Simulation summary

Al0.125In0.875P/Ga0.125In0.875P, strained to InP (001) by HSE06 with spin–orbit coupling -> conduction band offset (Ga0.125In0.875P relative to Al0.125In0.875P) -0.163 eV, valence band offset (Al0.125In0.875P relative to Ga0.125In0.875P) -0.064 eV, theoretical energy gap of Al0.125In0.875P 1.573 eV, theoretical energy gap of Ga0.125In0.875P 1.345 eV